## Er3Si5 on InGaP2(001)
r2SCAN meta-GGA results
interfacial energy γ: -0.16 J/m2

## Pd₂Si/CdSe(101̄0) Schottky junction
r2SCAN meta-GGA results
interfacial energy γ: 1.00 J/m2

## YH₂/3C-SiC(100) Schottky junction
r2SCAN meta-GGA results
interfacial energy γ: 2.17 J/m2

## HfH2 on 6H-SiC(0001)
r2SCAN meta-GGA results
interfacial energy γ: 1.89 J/m2

## PtSb/SiGe(110) Schottky junction
r2SCAN meta-GGA results
interfacial energy γ: 0.04 J/m2

## FeB4 on BeTe(001)
r2SCAN meta-GGA results
interfacial energy γ: 1.91 J/m2

## ZrIr₂/SiGe(100) Schottky junction
r2SCAN meta-GGA results
interfacial energy γ: 0.38 J/m2

## CoSi/Si(111) Schottky junction, with interfacial P
r2SCAN meta-GGA results
interfacial energy γ: 1.37 J/m2

## Pt₃Pb/β-Ga₂O₃(100) Schottky junction
r2SCAN meta-GGA results
interfacial energy γ: 1.09 J/m2

## NbGe2 on CdSe(10-10)
r2SCAN meta-GGA results
interfacial energy γ: 1.15 J/m2

## CoSi₂/Si(110) Schottky junction, with interfacial As
r2SCAN meta-GGA results
interfacial energy γ: 1.03 J/m2

## Pd/3C-SiC(100) Schottky junction
r2SCAN meta-GGA results
interfacial energy γ: -0.16 J/m2

## Ga on Si(111)
r2SCAN meta-GGA results
interfacial energy γ: 0.67 J/m2

## MoSi2 on Si(111), with segregated N
r2SCAN meta-GGA results
interfacial energy γ: 1.31 J/m2

## IrGa/AlN(0001) Schottky junction
r2SCAN meta-GGA results
interfacial energy γ: 1.64 J/m2

## Ni2Si on Ga2AsP(001)
r2SCAN meta-GGA results
interfacial energy γ: 1.46 J/m2

## Y₅Si₃/Si(100) Schottky junction, with interfacial Sn
r2SCAN meta-GGA results
interfacial energy γ: 0.22 J/m2

## Sb/3C-SiC(100) Schottky junction
r2SCAN meta-GGA results
interfacial energy γ: 1.68 J/m2

## HfN/Ge(111) Schottky junction
r2SCAN meta-GGA results
interfacial energy γ: 1.69 J/m2

## TaAl3 on 3C-SiC(110)
r2SCAN meta-GGA results
interfacial energy γ: 2.52 J/m2

## NiAs/InGaP₂(110) Schottky junction
r2SCAN meta-GGA results
interfacial energy γ: 0.73 J/m2

## NiSi/Si(100) Schottky junction
r2SCAN meta-GGA results
interfacial energy γ: 1.37 J/m2

## Hf₂Pd/c-BN(110) Schottky junction
r2SCAN meta-GGA results
interfacial energy γ: 2.32 J/m2

## Zr₅Si₃/GaAs(100) Schottky junction
r2SCAN meta-GGA results
interfacial energy γ: 0.23 J/m2